Computed values

the trigonal SiO2(01-11)/cubic ZnTe(110) interface was studied in r2SCAN+rVV10, where its minimum atom–atom distance between film and substrate equals 1.84 angstrom.